Simulation summary

r²SCAN with HSE06 band edges predicts that the NbSb/a-HfO2 interface (remark: a learned potential made the glass; doubtful) has a p-type Schottky barrier height of 3.561 eV.
r²SCAN with HSE06 band edges predicts that largely disordered Al on amorphous HfO2 with 4.5 O/nm² between them (remark: a learned potential made the glass; doubtful) has a p-type Schottky barrier height of 4.403 eV.
r²SCAN+rVV10 with HSE06 band edges gives a TiSi2(021) (Cmcm) contact to Bi2GeTe4(0001) (remark: this method failed a lab check: a barrier's change between two metals on one substrate) a p-type Schottky barrier height of 0.640 eV.